First-principles data

Compound; Space group; Functional; Result
BiSbO3(SeO4); R-3; r²SCAN+rVV10; energy of formation -1.2 eV/atom
HfPuF7; P21; r2SCAN meta-GGA; distance to the next valence band of its spin 0.00 eV